DFT results

## hexagonal CaSiTeO6 (space group P6322, #182)
DFT (r2SCAN) results
mass per unit volume: 4.52 g cm⁻³
energy relative to the most stable decomposition products: 16 meV per atom
atomisation energy per atom: 5.20 eV/atom

## Ba2Pt4AgGa3 (space group P-4m2)
DFT (r2SCAN) results
principal component of the electric field gradient at the barium site: -1.66 ×10²¹ V/m²
EFG asymmetry parameter η at the Ba site: 0.08
Ba quadrupolar coupling magnitude: 9.47 MHz
highest Ba NQR frequency: 4.74 MHz
principal component of the electric field gradient at the silver site: 3.18 ×10²¹ V/m²
EFG asymmetry parameter η at the Ag site: 0.00

## Zr2FeSi3 (space group P63/mmc)
SOGGA11 results
atomic volume: 15 A^3/atom

## Hf2TiNi9 (space group P4/mmm)
DFT (r2SCAN) results
mean atoms-in-molecules (AIM) basin volume for Hf: 11.8 Å3
mean atoms-in-molecules (AIM) basin volume for Ti: 8.9 Å3
mean atoms-in-molecules (AIM) basin volume for Ni: 12.6 Å3